Formula & Symmetry & Functional & Result \\
\hline
Ga2SbP & P-4m2 & PBE & unit cell volume 100.6 Å³; number of formula units Z 1 \\
CuPt-ordered In2SbAs & R3m & r2SCAN+rVV10 & cell volume V (hexagonal axes, 12 atoms) 376.3 Å³ \\
CsPbCl3 & Amm2 & PBEsol & unit cell volume (20 atoms) 686.2 Å³; volume per atom 34.31 Å³ \\
Cs2BrClF2 & I4mm & PET-MAD-S 1.6 (machine-learned potential) & volume of the unit cell (12 atoms) 362.1 Å³ \\